DFT results

* La2S2Te (Fmmm): DFT-PBEsol volume of the unit cell (Z = 4) 579.6 Å³
* LiCa2Si3 (Pnnm): DFT (r2SCAN) volume of the unit cell 516.0 Å³, number of atoms in the cell 24
* K2P (R-3m): r2SCAN+rVV10 volume of the unit cell (hexagonal axes, 18 atoms) 545.4 Å³, volume per atom 30.30 Å³
* Co2PtSn4 (R-3m): DFT (r2SCAN) volume of the unit cell (hexagonal axes, Z = 3) 396.3 Å³, volume per atom 18.87 Å³
* zinc blende AlAs: SCAN volume of the unit cell 182.8 Å³, number of atoms in the cell 8
* Sr2CaI6 (C2/m): PET-OMat-S+D3(BJ) (machine-learned potential) volume of the unit cell (Z = 2) 775.2 Å³
* alpha-MnF4: r2SCAN+U volume of the unit cell 964.0 Å³, number of atoms in the cell 80
* Ni8Ge5Si3 (Pm): DFT (r2SCAN) volume of the unit cell 204.2 Å³, number of formula units Z 1
* hieratite (K2SiF6): DFT (r2SCAN) volume of the unit cell (36 atoms) 518.8 Å³, volume per atom 14.41 Å³
* Nb8Mo (I4/mmm): vdW-DF3-opt2 volume of the unit cell (18 atoms) 314.4 Å³
* Sn2GeSe3 (C2/c): DFT-PBEsol volume of the unit cell 592.2 Å³, number of formula units Z 4
* Mg2CdZn4O7 (R3m): DFT (r2SCAN) volume of the unit cell (hexagonal axes, Z = 3) 522.0 Å³